First-principles data

formula; space group; functional; result
BeO2 (beryllium peroxide); Pa-3; DFT (r2SCAN); conventional cell volume (12 atoms) 78.17 Å³
cubic Cs3AlF6; Fm-3m; DFT (PBEsol); "cell volume 783.5 Å³; number of atoms in the cell 40"
AlNO4; P3121; DFT (PBEsol); "volume of the unit cell (Z = 3) 176.8 Å³; volume per atom 9.820 Å³"
Mg2PbAs2O8; R-3; SevenNet-0 (machine-learned potential); "unit-cell volume (hexagonal axes) 507.4 Å³; number of formula units Z 3"
CuLu3O5; R3m; DFT (r2SCAN); "unit cell volume (hexagonal axes) 372.6 Å³; number of atoms in the cell 27"
Zn2Ag2Sr3P4; P-3m1; PET-OMat-S (machine-learned potential); volume of the conventional unit cell (Z = 1) 250.1 Å³
GaIn3As2Sb2; Pmm2; r2SCAN+D4; "unit cell volume 238.9 Å³; number of atoms in the cell 8"
In2Zr3Sr3C2; P-4m2; rev-vdW-DF2; "volume of the conventional unit cell (10 atoms) 238.8 Å³; volume per atom 23.88 Å³"
BeBaH4; P42/nmc; DFT (r2SCAN); "unit cell volume 154.2 Å³; number of atoms in the cell 12"
BiScPb2O6; P4/mmm; SevenNet-0 (machine-learned potential); "cell volume 149.4 Å³; number of formula units Z 1; volume per atom 14.94 Å³"
alpha′-FeCo; -; r2SCAN+rVV10; "unit cell volume 22.62 Å³; number of atoms in the cell 2"
Zr7In; Fm-3m; DFT (PBEsol); "unit-cell volume (Z = 4) 705.4 Å³; volume per atom 22.05 Å³"